Calculated properties

| Formula | Space group | Functional | Conventional cell volume (hexagonal axes, 18 atoms) [Å³] |
|---|---|---|---|
| rhombohedral Mg2Pt3Si | R-3m | r2SCAN | 288.3 |